Computed values

* monoclinic LiSrGaO₃ (Cc): r²SCAN formation energy from the elements -2.44 eV per atom
* trigonal Zr₃SeTe₅ (P3m1): HSE06+D3(BJ) (remark: doubtful: it includes the strain energy of another functional's geometry) formation energy from the elements -1.12 eV per atom
* tetragonal Sc₂MgZn₃ (P4/mmm): r²SCAN formation energy from the elements -0.31 eV per atom
* Cd (P63/mmc): r2SCAN+rVV10 formation energy from the elements 0.01 eV per atom; vs measured: Cd (α): formation enthalpy = -0.14 kcal/mol (298 K, relative to gamma Cd)
* tetragonal NaAlSiO₄ (I4̄), ordered, space group I4̄, 33% unlike pairs: GGA-PBEsol formation energy from the elements -2.72 eV per atom; vs measured: NaAlSiO4 (nepheline, P63): formation enthalpy = -2092.1 kJ/mol (298 K, from the elements, adjusted for consistency with phase equilibria)
* In3Ga4P2As5 (Cm): r2SCAN+D3(BJ)-ATM formation energy from the elements -0.41 eV per atom
* trigonal Y₃Se₂S (P3̄m1): r²SCAN formation energy from the elements -2.09 eV per atom
* Cu2V2O7 (C2/c): r2SCAN+U formation energy from the elements -1.73 eV per atom